| Crystal | Symmetry | Theory | Result |
|---|---|---|---|
| K2SrO2 | P-3m1 | MACE-MPA-0 (machine-learned potential) | unit cell volume (5 atoms) 124.6 Å³; volume per atom 24.93 Å³ |
| WNi2Os3 | P21/m | DFT-PBE | unit cell volume 161.4 Å³; number of atoms in the cell 12 |